Computed values

At the r2SCAN level, Co4ZnSi3 (R3) shows a Si local moment of -0.03 Bohr magnetons.

At the r²SCAN+rVV10 level, amorphous Al42Ba34B24 oxynitride with 11% N (remark: a learned potential made the glass) shows a bond length averaged over all bonds of 2.276 Å and a formation energy of -2.885 eV per atom.

According to r²SCAN+rVV10, Pd (111) deposited on Bi$_2$Se$_3$ (0001) (remark: this method failed a lab check: work of separation) has a W$_{sep}$ of 1.46 J/m².

At the HSE06 level, aluminum substituting for carbon in 10H-SiC (P3m1, No. 156) (site 1b at 1/3 2/3 0.18) shows a (2+/3+) charge transition level above the VBM of 0.11 eV, a (+/2+) charge transition level above the VBM of 0.71 eV and a (+/2+) charge transition level below the CBM of 2.19 eV.

According to LDA, HfZrO4 (Cmmm) (at 6 GPa) has an average volume per atom of 12.0 Å^3/atom.

According to r2SCAN, orthorhombic barium platinum gallium silicide (BaPt$_3$GaSi) (Cmcm, No. 63) has a Ba 5d partial density of states at the Fermi level per eV per Ba atom of 0.26, a Pt 5d partial density of states at the Fermi level per eV per Pt atom of 0.15, a Ga 4s partial density of states at the Fermi level per eV per Ga atom of 0.048, a Ga 4p partial density of states at the Fermi level per eV per Ga atom of 0.33 and a Si 3p partial density of states at the Fermi level per eV per Si atom of 0.31.

At the r²SCAN with HSE06 band edges level, antisite potassium on the magnesium sublattice in perovskite KMgF$_3$ (Pm-3m, No. 221) (in the growth that favours it most) (remark: further charges may be stable) shows a defect formation energy ΔH$_D$,q (q = -1, E$_F$ = E$_V$) of 5.53 eV.

At the r²SCAN with spin–orbit coupling level, orthorhombic sodium aluminum fluoride (NaAlF$_4$) (Cmcm, No. 63) shows a r2SCAN gap with SOC of 7.74 eV.